Calculated properties

* SrMgCoH6 (P4/nmm): r2SCAN meta-GGA atomic volume 9.1 Å3/atom
* HMgOF (Pmn2_1): PBEsol+D3 (remark: doubtful) hole conductivity effective mass (directional harmonic mean) 1.610 mₑ
* TiZn2Sn (P4/mmm), (221) surface plane: r2SCAN meta-GGA surface energy 1.09 J/m2
* amorphous In68Si26Al6 oxide: r2SCAN+rVV10 (remark: a learned potential made the glass) average Al Born effective charge Z* 2.81 e, average In Born effective charge Z* 3.25 e, average O Born effective charge Z* -1.97 e, average Si Born effective charge Z* 3.22 e
* LiBaBO3 (P2_1/c): r2SCAN meta-GGA square root of the a-axis mean-square displacement of Li at 298 K 0.115 Å, rms displacement of Li along the b axis at 298 K 0.102 Å, square root of the c-axis mean-square displacement (MSD) of Li at 298 K 0.111 Å, square root of the a-axis mean-square displacement of Ba at 298 K 0.090 Å, rms displacement of Ba along the b axis at 298 K 0.084 Å, square root of the c-axis mean-square displacement (MSD) of Ba at 298 K 0.090 Å
* BiSbTe3 (R-3m), chemically disordered alloy: HSE06 hybrid DFT calculated electronic band gap 0.62 eV
* AgCu2PS4 (Pmn2_1), at 300 kelvin: r2SCAN meta-GGA κ_L,a 1.3 W/mK, lattice thermal conductivity κ_l in the b direction 1.2 W/mK, lattice thermal conductivity along the c axis 1.3 W/mK
* C11H9CuIN3O (P-1), mobile electrons: HSE06 with spin–orbit coupling peak thermoelectric power factor per relaxation time at 300 K 4.8 ×10¹⁰ W/(m K² s), peak thermoelectric power factor per relaxation time at 600 K 5.2 ×10¹⁰ W/(m K² s), peak thermoelectric power factor per relaxation time at 900 K 4.8 ×10¹⁰ W/(m K² s)